Computed values

Formula; Symmetry; Functional; Result
hcp iron; P6_3/mmc, hexagonal; DFT-HSE06; "conventional cell volume 19.18 Å³; number of atoms in the cell 2"
Zr2O; P-3m1, trigonal; HISS; "conventional cell volume 47.48 Å³; number of formula units Z 1"
TiWO4; Pnc2, orthorhombic; CHGNet 0.3.0 (machine-learned potential); conventional cell volume (Z = 2) 138.0 Å³
Eu-124 (Ba2EuCu4O8); -; DFT-r2SCAN; "conventional cell volume (30 atoms) 407.7 Å³; volume per atom 13.59 Å³"
BaCr2P2O10; Fddd, orthorhombic; PBE+U; conventional cell volume (120 atoms) 1453 Å³
Ag9Au17Sb; Imm2; DFT-r2SCAN; conventional cell volume (Z = 2) 955.8 Å³
Al6Se5S; P3m1; r2SCAN+D3(BJ); conventional cell volume (12 atoms) 291.5 Å³
Ba8RhAs3Cl4; R-3m, rhombohedral; r2SCAN+rVV10; "conventional cell volume (hexagonal axes, Z = 3) 1682 Å³; volume per atom 35.04 Å³"
naldrettite (Pd2Sb); -; DFT-HSE06; conventional cell volume (Z = 8) 416.2 Å³
C18H10Br2O2S2; P2_1/c, monoclinic; HSE06+D3(BJ); conventional cell volume (Z = 2) 794.1 Å³
TiMnCo; Imma, orthorhombic; DFT-PBEsol; "conventional cell volume (12 atoms) 143.8 Å³; volume per atom 11.99 Å³"
CuAuBrI; Pmm2; DFT-PBEsol; conventional cell volume (4 atoms) 108.1 Å³
Mg2SiO4; Fd-3m; DFT-HSE06; "conventional cell volume (Z = 8) 523.6 Å³; volume per atom 9.350 Å³"
AgScSe2; R-3m; DFT-HSE06; "conventional cell volume (hexagonal axes, 12 atoms) 265.7 Å³; volume per atom 22.14 Å³"
NaAgBaCrV2O8; P3m1, trigonal; DFT-r2SCAN; "conventional cell volume (Z = 1) 188.5 Å³; volume per atom 13.46 Å³"
Co3NiSi4; R3, rhombohedral; DFT (LDA); "conventional cell volume (hexagonal axes) 249.6 Å³; number of atoms in the cell 24; volume per atom 10.40 Å³"
Pb2ZrTiO6; Pmm2; DFT-PBE; conventional cell volume (10 atoms) 143.4 Å³
Co2Ni2CuPd3; Pmm2; DFT-PBE; "conventional cell volume 102.6 Å³; number of atoms in the cell 8; volume per atom 12.83 Å³"
Er2CdS4 spinel; -; AM05; "conventional cell volume 1360 Å³; number of formula units Z 8"
Al5GeP4; R3m; DFT-r2SCAN; "conventional cell volume (hexagonal axes) 634.5 Å³; number of formula units Z 3"
lithium zinc nitride; F-43m, cubic; DFT-r2SCAN; conventional cell volume (Z = 4) 115.1 Å³
Cs2PdIrO4; Amm2; DFT-r2SCAN; conventional cell volume (16 atoms) 392.6 Å³
SnB4S7; Pmn2_1, orthorhombic; DFT-r2SCAN; "conventional cell volume 391.2 Å³; number of atoms in the cell 24; volume per atom 16.30 Å³"
HfNbN2; P4/mmm, tetragonal; RPBE; "conventional cell volume 46.02 Å³; number of atoms in the cell 4"
CuBi; P6_3/m, hexagonal; optB86b-vdW; "conventional cell volume 272.5 Å³; number of atoms in the cell 12"
TaNbGe; I4mm, tetragonal; DFT-PBEsol; "conventional cell volume 100.3 Å³; number of formula units Z 2; volume per atom 16.72 Å³"
ordered Hg0.25Zn0.75S; Cm, monoclinic; DFT-PBE; conventional cell volume (16 atoms) 354.8 Å³
InAuS; Pma2, orthorhombic; rVV10; conventional cell volume (12 atoms) 331.2 Å³
Bi2CoTe5; P-3m1; r2SCAN+rVV10; "conventional cell volume (8 atoms) 237.6 Å³; volume per atom 29.70 Å³"
YHg2; P6/mmm, hexagonal; DFT-PBEsol; "conventional cell volume 69.02 Å³; number of formula units Z 1"
K2NaInP2; Ibam, orthorhombic; DFT-r2SCAN; "conventional cell volume 656.9 Å³; number of atoms in the cell 24"
Mg2Sn2Se3Te; Cm; DFT (LDA); "conventional cell volume 392.1 Å³; number of formula units Z 2"